According to HSE06 + SOC, electrons in Ba(OH)2·3H2O (Pnma) has a highest power factor normalised by the relaxation time at 300 K of 2.8 ×10¹⁰ W/(m K² s), a highest power factor normalised by the relaxation time at 600 K of 7.9 ×10¹⁰ W/(m K² s) and a highest power factor normalised by the relaxation time at 900 K of 15 ×10¹⁰ W/(m K² s).
At the r²SCAN+rVV10 with HSE06 band edges level, a F_{Se} center in β-InSe (remark: further charges may be stable) shows a zero-phonon line for hole capture in charge state -1 of 0.79 eV, a reorganization energy for hole capture by the q = -1 defect of 0.36 eV, an average vibrational quantum for hole capture by a center of charge -1 of 16 meV, a lower bound on the HR factor for hole capture at charge -1 of 23.5, a crossing-point barrier for nonradiative multiphonon hole capture by the center in charge state -1 of 0.13 eV and a photoluminescence peak energy for radiative recombination of a valence-band hole with the defect in charge state -1 of 0.43 eV.